Co17YLa [R3m, no. 160] by r2SCAN meta-GGA -> magnetic polarization J 1.37 T, spin polarisation P(E_F) -67 %
NpTlLiCl6 [P-31c, no. 163] by r²SCAN+rVV10 -> magnetic polarization J 0.13 T
CeScSb [I4/mmm] by r²SCAN+rVV10 -> magnetic polarization J 0.40 T, spin polarisation P(E_F) 59 %
C22H16CoN14S2 [P-1, no. 2] by r²SCAN+rVV10 -> magnetic polarization J 0.061 T
ZnNiCoMn [F-43m, no. 216] by r2SCAN meta-GGA -> magnetic polarization J 1.20 T, spin polarisation P(E_F) -19 %
U2MnRb2S6 [C2/m, no. 12] by r²SCAN+rVV10 -> magnetic polarization J 0.34 T, spin polarisation P(E_F) 100 %
TiNp3Rb3S8 [R-3m, no. 166] by r²SCAN+rVV10 -> magnetic polarization J 0.001 T
In4Ba9H [I4/m, no. 87] by r2SCAN meta-GGA -> magnetic polarization J 0.008 T, spin polarisation P(E_F) -6 %
CrMn2Rh9 [P4/mmm] by r2SCAN meta-GGA -> magnetic polarization J 0.10 T, spin polarisation P(E_F) 21 %
MgBa2SbO6 [Fm-3m, no. 225] by r2SCAN meta-GGA -> magnetic polarization J 0.085 T, spin polarisation P(E_F) -99 %
AlNi5 [P-62m, no. 189] by r2SCAN meta-GGA -> magnetic polarization J 0.36 T, spin polarisation P(E_F) -54 %
C22H16Cl4CuS18 [P-1, no. 2] by r²SCAN+rVV10 -> magnetic polarization J 0.013 T
CoCrTa [Amm2, no. 38] by r2SCAN meta-GGA -> magnetic polarization J 0.51 T, spin polarisation P(E_F) -21 %
Pt3Pd4Fe [Pmmn, no. 59] by r2SCAN meta-GGA -> magnetic polarization J 0.55 T, spin polarisation P(E_F) -30 %
Ni6SbAs [P4/mmm, no. 123] by r2SCAN meta-GGA -> magnetic polarization J 0.13 T, spin polarisation P(E_F) 16 %
TaNaKCl6 [P-31c, no. 163] by r²SCAN+rVV10 -> magnetic polarization J 0.046 T